* Pb3As2 (R-3m): optB86b-vdW E_f 0.0 eV per atom